First-principles data

With r²SCAN+U+rVV10, we obtain for CsBiVCl6 [P312, No. 149] a ΔHf of -1.6 eV per atom.
With r²SCAN+rVV10 with HSE06 band edges, we obtain for a Ni(Mo) center in 2H-MoS2 an unpaired-spin count for q = +1 of 1, an unpaired-spin count for q = 0 of 0.00, an unpaired-spin count for q = -1 of 1 and an unpaired-spin count for q = -2 of 0.00.
Calculations on Gd2TeI2 [R-3m, No. 166] with r²SCAN+rVV10 yield an electron occupation of the 5d subshell per gadolinium atom of 2.2, an electron occupation of the 4f subshell per gadolinium atom of 7.1, a centroid of the occupied Gd 4f PDOS (EF = 0) of -6.32 eV, an electron occupation of the 5s subshell per tellurium atom of 1.6, a centroid of the occupied Te 5s PDOS (EF = 0) of -12.85 eV and an electron occupation of the 5p subshell per tellurium atom of 4.3.
With r2SCAN meta-GGA, we obtain for BaCa2Al [P4mm] a C11 of 32.1 GPa, a C12 of 12.8 GPa, a C13 of 16.5 GPa, a C33 of 23.8 GPa, a C44 of 16.5 GPa and a C66 of 19.6 GPa.
With r2SCAN meta-GGA, we obtain for LaRhIn5 [P4/mmm, No. 123] an intraband plasma frequency Ωp of 4.7 eV, a r.m.s. band velocity at the Fermi level of 0.81 ×10⁶ m/s, a N(EF) for both spins of 0.32 per eV per atom, a λep of 0.26, a transport electron-phonon coupling constant of 0.27 and a λtr-weighted median phonon energy of 12 meV.
Calculations on ScCoGa [C2/m, No. 12] with r2SCAN meta-GGA yield a Co quadrupolar coupling constant CQ (absolute value) of 51.1 MHz, a max. NQR freq. (Co) of 10.5 MHz, an EFG Vzz (Ga) of 5.12 ×10²¹ V/m², a η of the EFG at Ga of 0.68, a Ga quadrupolar coupling constant CQ (absolute value) of 21.2 MHz and a max. NQR freq. (Ga) of 11.4 MHz.
With r2SCAN meta-GGA, we obtain for BaPt4Sn2 [I4/mcm, No. 140] a shortest Pt–Pt bond length of 2.73 Å, a minimum platinum–tin bond distance d_min of 2.78 Å and a minimum barium–platinum bond distance d_min of 3.29 Å.
Calculations on inverse spinel NiGa2O4 [Imma, No. 74] with r²SCAN+U yield a band gap pressure coefficient of 21.2 meV/GPa, a computed hydrostatic deformation potential of the gap (dE_g/dlnV) of -4.08 eV, a computed volume deformation potential of the minimum direct band gap of -4.27 eV, a volume scaling exponent of the magnetic moment of 0.04 and a bulk modulus of elasticity of 192 GPa.
Calculations on SmMoO4Cl [C2/m, No. 12] with r2SCAN meta-GGA yield an effective mass of electrons of 1.50 m_e.
With DFT (PBEsol), we obtain for KNaTaWO6 [R3m, No. 160] a net spin moment of 0.0 μB per atom.
With r²SCAN with HSE06 band edges, we obtain for interstitial H in rock-salt CdS [Fm-3m] (in the growth that favours it most) a midgap formation energy of 0.97 eV.
With r2SCAN meta-GGA, we obtain for tetragonal SrZrO3 a computed smallest valence-to-conduction band separation at the same k-point of 4.30 eV.
Calculations on Cs2Sn2O3 [Pnma, No. 62] (temperature: 300, mass of: Cs, mass: 39.1) with Boltzmann equation in r²SCAN+rVV10, with Cs's mass set to 39.1 yield a directionally averaged κL at 300 K from the r2SCAN phonon BTE with one element's mass altered of 1.47 W m-1 K-1, a lattice thermal conductivity along the most conductive direction at 300 K (BTE, r2SCAN, atomic mass of one element changed) of 2.66 W m-1 K-1, a κ_lat along the lowest-conductivity axis (T = 300 K, BTE, r²SCAN, mass of one atomic species changed) of 0.48 W m-1 K-1, a ratio of maximum to minimum directional lattice thermal conductivity at 300 K from the Boltzmann transport equation with r2SCAN and an altered atomic mass for one element of 5.55, a r2SCAN BTE isotope-pure κph at T = 300 K, averaged over directions, with one element assigned a different mass of 1.48 W m-1 K-1 and a mean phonon Γ/ω at 300 K (r2SCAN BTE, atomic mass of one species altered) of 3.72 %.
Calculations on Ba8In3Ga2 [Cmmm, No. 65] with r2SCAN meta-GGA yield an electron occupation of the 4s subshell per gallium atom of 1.7, a centroid of the occupied Ga 4s PDOS (EF = 0) of -5.31 eV, an electron occupation of the 4p subshell per gallium atom of 3.3 and a centroid of the occupied Ga 4p PDOS (EF = 0) of -0.64 eV.
Calculations on MgCuSn [P-6m2, No. 187] with r²SCAN+rVV10 yield a ΔHf of -0.1 eV per atom.
With DFT-LDA, we obtain for AuGa [Pnma, No. 62] a ΔHf of -0.3 eV per atom.